Simulation summary

Sc₂CeK₃S₆ (C2/m, monoclinic)
functional: r2SCAN
total magnetic moment per atom: 0.08 μ_B/atom

BF₆P (P2₁/c, monoclinic)
functional: r²SCAN+rVV10
total magnetic moment per atom: 0.00 μ_B/atom